{"compound": "NiCuO2 (100)", "space_group": "C2/m", "system": "outermost layer O, subsurface CuNi, from the bulk band edges", "method": "HSE06 hybrid DFT", "surface ionization potential (IP) [eV]": 5.79}
{"compound": "MgAlSiP3", "space_group": "Cc", "system": "(010) surface", "method": "r2SCAN meta-GGA", "surface ionization potential (IP) [eV]": 5.64}